Calculated properties

According to DFT (r2SCAN), CdZnS2 (Cm) has a powder SHG coefficient of 10.9 pm/V, a maximum SHG coefficient d for parallel pump and harmonic polarizations of 16.4 pm/V and a Miller's ratio of 0.119 pm/V.
According to hybrid DFT (HSE06), O9S2Zn3 (No. 63) has a calculated min. direct gap of 5.62 eV and a bandgap calculated with spin–orbit coupling (SOC) of 5.61 eV.
At the DFT (r2SCAN) level, Ca5In3 (No. 189) shows a Drude plasma frequency of 2.91 eV, a root-mean-square Fermi velocity of 6.25 ×10⁵ m/s, a product of resistivity and mean free path of 40.6 ×10⁻¹⁶ Ω m², a minimum plasma frequency of 1.64 eV, a largest principal plasma frequency of 4.47 eV and a ρλ along the most favorable axis of 18.6 ×10⁻¹⁶ Ω m².
At the DFT (r2SCAN) level, YCuSi (P63/mmc) shows a slope of ω(P) for the highest-energy phonon of 5.2 cm-1/GPa, a mode gamma of the highest-energy phonon of 1.52, a minimum of −∂ln ωi/∂ln V over modes with ωi ≥ 50 cm-1 of -2.5 and a bulk modulus of elasticity of 97 GPa.
At the r2SCAN+rVV10 level, AlInAs2 (100) [P-4m2] [zincblende (110)] covered by La2O3 (110) [Ia-3], lattice match 2 shows a work of separation per unit area of 1.88 J m-2, a minimum distance across the interface d_min of 1.75 Å and an interfacial dipole of -2.99 eV.
At the DFT (r2SCAN) level, AgS5Y7 (No. 63) shows a Drude plasma frequency of 2.91 eV, a root-mean-square Fermi velocity of 3.78 ×10⁵ m/s, a product of resistivity and mean free path of 23.5 ×10⁻¹⁶ Ω m², a minimum plasma frequency of 2.32 eV, a largest principal plasma frequency of 3.44 eV and a ρλ along the most favorable axis of 17.3 ×10⁻¹⁶ Ω m².
According to r2SCAN+rVV10, amorphous 35.7Ta2O5·57.1TiO2·7.1Bi2O3 (remark: a learned potential made the glass) has an amorphous limit of thermal conductivity (Cahill–Pohl) at 300 K of 0.84 W m⁻¹ K⁻¹, a high-temperature minimum thermal conductivity (Cahill model) of 0.92 W m⁻¹ K⁻¹, a longitudinal wave velocity of 4.42 km/s and a vT of 2.36 km/s.
At the r2SCAN+U level, Na3Ni2PtO6 (C2/m) shows a density of states at the Fermi level with spin-orbit coupling of 0.50 per eV per atom.
According to r2SCAN+rVV10, CuFrS3 (No. 15) has an electron effective mass along an axis tilted 11 degrees from [10−1] of 0.60 mₑ, a me*[010] of 0.74 mₑ and an electron effective mass along an axis tilted 17 degrees from [101] of 3.7 mₑ.
According to DFT-PBEsol, AlInP2 (No. 115) has a lowest zone-centre optic mode frequency (negative when imaginary) of 59.70 cm-1.
According to hybrid DFT (HSE06), Ba2Ga2O5 (Imma) has a calculated bandgap energy of 2.78 eV.
According to DFT (r2SCAN), Cu2SiS3 (Cmc21) has an ωLO,max of 583 cm-1.
At the hybrid DFT (HSE06) level, Ba3AlN3 (P-1) shows a lowest formation energy of an AB + BA antisite defect pair of 3.14 eV.
At the r2SCAN+rVV10 level, NbAt2Cl2 (Immm) shows a Cl quadrupolar coupling constant CQ (absolute value) of 9.27 MHz and a highest ν_NQR(Cl) of 4.68 MHz.
At the DFT (r2SCAN) level, AuPtZn2 (No. 139) shows an ε1 at 633 nm of -9.2 and an imaginary relative permittivity (2nk) at 633 nm of 8.3.
According to DFT (r2SCAN), Ca2Co17 (No. 166) has a ρ × λ (worst axis) of 17.1 ×10⁻¹⁶ Ω m² and a degree of spin polarization of the current of 89 %.